AgFeF5 [C2/c] by r2SCAN+U -> S_vib(50 K) 20.3 J/(mol K), S_vib(100 K) 60.2 J/(mol K), S_vib(200 K) 133.7 J/(mol K), S_vib(298 K) 189.0 J/(mol K), S_vib(600 K) 301.0 J/(mol K), S_vib(1000 K) 387.8 J/(mol K)
zinc-blende GeSi [F-43m] by r2SCAN -> S_vib(50 K) 3.6 J/(mol K), S_vib(100 K) 13.4 J/(mol K), S_vib(200 K) 33.2 J/(mol K), S_vib(298 K) 49.2 J/(mol K), S_vib(600 K) 81.2 J/(mol K), S_vib(1000 K) 106.0 J/(mol K)
InPtF6 [P-1] by r2SCAN -> S_vib(50 K) 23.2 J/(mol K), S_vib(100 K) 68.0 J/(mol K), S_vib(200 K) 149.6 J/(mol K), S_vib(298 K) 212.8 J/(mol K), S_vib(600 K) 339.2 J/(mol K), S_vib(1000 K) 438.4 J/(mol K)
BaMnS2O8 [R-3] by r2SCAN+U -> S_vib(50 K) 22 J/(mol K), S_vib(100 K) 74 J/(mol K), S_vib(200 K) 167 J/(mol K), S_vib(298 K) 239 J/(mol K), S_vib(600 K) 401 J/(mol K), S_vib(1000 K) 539 J/(mol K)
Ca2AsI [R-3m] by r2SCAN+rVV10 -> S_vib(50 K) 22.4 J/(mol K), S_vib(100 K) 60.8 J/(mol K), S_vib(200 K) 118.4 J/(mol K), S_vib(298 K) 155.6 J/(mol K), S_vib(600 K) 224.0 J/(mol K), S_vib(1000 K) 274.4 J/(mol K)
Na2BaCoV2O8 [P-3] by r2SCAN+U -> S_vib(50 K) 29 J/(mol K), S_vib(100 K) 97 J/(mol K), S_vib(200 K) 225 J/(mol K), S_vib(298 K) 326 J/(mol K), S_vib(600 K) 536 J/(mol K), S_vib(1000 K) 706 J/(mol K)
Cr2CuTe4 [Fd-3m] by r2SCAN+rVV10 -> S_vib(50 K) 33.6 J/(mol K), S_vib(100 K) 98.0 J/(mol K), S_vib(200 K) 196.7 J/(mol K), S_vib(298 K) 261.8 J/(mol K), S_vib(600 K) 380.8 J/(mol K), S_vib(1000 K) 469.0 J/(mol K)
In2PdLa [Cmcm] by r2SCAN -> S_vib(50 K) 30.0 J/(mol K), S_vib(100 K) 78.0 J/(mol K), S_vib(200 K) 140.4 J/(mol K), S_vib(298 K) 178.8 J/(mol K), S_vib(600 K) 247.6 J/(mol K), S_vib(1000 K) 298.4 J/(mol K)
BaSb2B4O12 [C2/c] by r2SCAN -> S_vib(50 K) 25 J/(mol K), S_vib(100 K) 78 J/(mol K), S_vib(200 K) 194 J/(mol K), S_vib(298 K) 296 J/(mol K), S_vib(600 K) 538 J/(mol K), S_vib(1000 K) 752 J/(mol K)
ordered Sn0.5Ge0.25Si0.25 [I-42d] by r2SCAN -> S_vib(50 K) 4.8 J/(mol K), S_vib(100 K) 12.5 J/(mol K), S_vib(200 K) 25.0 J/(mol K), S_vib(298 K) 33.9 J/(mol K), S_vib(600 K) 50.5 J/(mol K), S_vib(1000 K) 63.1 J/(mol K)
Fe4NiMgO8 [C2/m] by r2SCAN+U -> S_vib(50 K) 7 J/(mol K), S_vib(100 K) 39 J/(mol K), S_vib(200 K) 137 J/(mol K), S_vib(298 K) 231 J/(mol K), S_vib(600 K) 441 J/(mol K), S_vib(1000 K) 610 J/(mol K)
LiMnC2O6 [P-1] by r2SCAN+U -> S_vib(50 K) 5 J/(mol K), S_vib(100 K) 28 J/(mol K), S_vib(200 K) 88 J/(mol K), S_vib(298 K) 142 J/(mol K), S_vib(600 K) 268 J/(mol K), S_vib(1000 K) 380 J/(mol K)
β-CeKF4 by r2SCAN+U -> S_vib(50 K) 12.6 J/(mol K), S_vib(100 K) 46.8 J/(mol K), S_vib(200 K) 116.4 J/(mol K), S_vib(298 K) 167.4 J/(mol K), S_vib(600 K) 266.4 J/(mol K), S_vib(1000 K) 342.0 J/(mol K)
HfCr3Cu2Se8 [R-3m] by r2SCAN -> S_vib(50 K) 52 J/(mol K), S_vib(100 K) 165 J/(mol K), S_vib(200 K) 353 J/(mol K), S_vib(298 K) 482 J/(mol K), S_vib(600 K) 718 J/(mol K), S_vib(1000 K) 895 J/(mol K)
MgGa2GeO6 [C2/c] by r2SCAN -> S_vib(50 K) 10 J/(mol K), S_vib(100 K) 42 J/(mol K), S_vib(200 K) 116 J/(mol K), S_vib(298 K) 181 J/(mol K), S_vib(600 K) 327 J/(mol K), S_vib(1000 K) 447 J/(mol K)
Zn4Cu2Sr9O14 [C2/m] by r2SCAN -> S_vib(50 K) 58 J/(mol K), S_vib(100 K) 218 J/(mol K), S_vib(200 K) 522 J/(mol K), S_vib(298 K) 754 J/(mol K), S_vib(600 K) 1218 J/(mol K), S_vib(1000 K) 1578 J/(mol K)
Ba5Zn2B4O12F2 [C2/c] by r2SCAN -> S_vib(50 K) 62 J/(mol K), S_vib(100 K) 192 J/(mol K), S_vib(200 K) 415 J/(mol K), S_vib(298 K) 582 J/(mol K), S_vib(600 K) 935 J/(mol K), S_vib(1000 K) 1228 J/(mol K)
Tl2HgGeTe4 [I-42m] by r2SCAN+rVV10 -> S_vib(50 K) 123.2 J/(mol K), S_vib(100 K) 228.8 J/(mol K), S_vib(200 K) 356.0 J/(mol K), S_vib(298 K) 433.6 J/(mol K), S_vib(600 K) 572.0 J/(mol K), S_vib(1000 K) 673.6 J/(mol K)
Mn7CaO12 [Im-3] by r2SCAN+U -> S_vib(50 K) 16 J/(mol K), S_vib(100 K) 76 J/(mol K), S_vib(200 K) 232 J/(mol K), S_vib(298 K) 372 J/(mol K), S_vib(600 K) 678 J/(mol K), S_vib(1000 K) 922 J/(mol K)
Ca2ZnB2O6 [C2/m] by r2SCAN -> S_vib(50 K) 11 J/(mol K), S_vib(100 K) 48 J/(mol K), S_vib(200 K) 130 J/(mol K), S_vib(298 K) 198 J/(mol K), S_vib(600 K) 348 J/(mol K), S_vib(1000 K) 475 J/(mol K)
HfTa3C4 [Pm-3m] by r2SCAN -> S_vib(50 K) 12.8 J/(mol K), S_vib(100 K) 49.6 J/(mol K), S_vib(200 K) 114.4 J/(mol K), S_vib(298 K) 168.0 J/(mol K), S_vib(600 K) 285.6 J/(mol K), S_vib(1000 K) 381.6 J/(mol K)
CdGe2O5 [P-1] by r2SCAN -> S_vib(50 K) 10.4 J/(mol K), S_vib(100 K) 38.4 J/(mol K), S_vib(200 K) 98.4 J/(mol K), S_vib(298 K) 151.2 J/(mol K), S_vib(600 K) 267.2 J/(mol K), S_vib(1000 K) 364.0 J/(mol K)
K2GeAs2 [Ibam] by r2SCAN+rVV10 -> S_vib(50 K) 31.0 J/(mol K), S_vib(100 K) 81.5 J/(mol K), S_vib(200 K) 153.5 J/(mol K), S_vib(298 K) 200.5 J/(mol K), S_vib(600 K) 285.5 J/(mol K), S_vib(1000 K) 349.0 J/(mol K)
Na2KBN2 [I4/mmm] by r2SCAN -> S_vib(50 K) 12.6 J/(mol K), S_vib(100 K) 43.8 J/(mol K), S_vib(200 K) 102.6 J/(mol K), S_vib(298 K) 146.4 J/(mol K), S_vib(600 K) 235.2 J/(mol K), S_vib(1000 K) 306.6 J/(mol K)
zinc-blende HgTe by r2SCAN+rVV10 -> S_vib(50 K) 32.2 J/(mol K), S_vib(100 K) 58.2 J/(mol K), S_vib(200 K) 90.0 J/(mol K), S_vib(298 K) 109.4 J/(mol K), S_vib(600 K) 144.0 J/(mol K), S_vib(1000 K) 169.4 J/(mol K) [measured: standard entropy = 25.5 cal/(mol K) (298 K)]
TiZnBaSe4 [P4/nbm] by r2SCAN+rVV10 -> S_vib(50 K) 44.1 J/(mol K), S_vib(100 K) 111.3 J/(mol K), S_vib(200 K) 207.9 J/(mol K), S_vib(298 K) 272.3 J/(mol K), S_vib(600 K) 390.6 J/(mol K), S_vib(1000 K) 478.8 J/(mol K)
CaO2 [C2/c] by r2SCAN -> S_vib(50 K) 1.8 J/(mol K), S_vib(100 K) 10.8 J/(mol K), S_vib(200 K) 36.3 J/(mol K), S_vib(298 K) 58.2 J/(mol K), S_vib(600 K) 103.8 J/(mol K), S_vib(1000 K) 140.4 J/(mol K)
K2B2S7 [C2/c] by r2SCAN -> S_vib(50 K) 36 J/(mol K), S_vib(100 K) 100 J/(mol K), S_vib(200 K) 207 J/(mol K), S_vib(298 K) 289 J/(mol K), S_vib(600 K) 459 J/(mol K), S_vib(1000 K) 593 J/(mol K)
NiMgLa2O6 [R-3] by r2SCAN+U -> S_vib(50 K) 13 J/(mol K), S_vib(100 K) 49 J/(mol K), S_vib(200 K) 129 J/(mol K), S_vib(298 K) 199 J/(mol K), S_vib(600 K) 350 J/(mol K), S_vib(1000 K) 471 J/(mol K)
Fe13Ge3 [Pm-3m] by r2SCAN -> S_vib(50 K) 32 J/(mol K), S_vib(100 K) 128 J/(mol K), S_vib(200 K) 320 J/(mol K), S_vib(298 K) 461 J/(mol K), S_vib(600 K) 728 J/(mol K), S_vib(1000 K) 928 J/(mol K)
AlMnRh2 [Fm-3m] by r2SCAN -> S_vib(50 K) 6.0 J/(mol K), S_vib(100 K) 28.8 J/(mol K), S_vib(200 K) 75.6 J/(mol K), S_vib(298 K) 110.4 J/(mol K), S_vib(600 K) 176.8 J/(mol K), S_vib(1000 K) 227.2 J/(mol K)
C14 Laves phase Fe2Ta by r2SCAN -> S_vib(50 K) 6.9 J/(mol K), S_vib(100 K) 26.7 J/(mol K), S_vib(200 K) 63.3 J/(mol K), S_vib(298 K) 89.7 J/(mol K), S_vib(600 K) 139.8 J/(mol K), S_vib(1000 K) 177.6 J/(mol K) [measured: standard entropy = 106.7 J/(mol K) (hexagonal, 298 K)]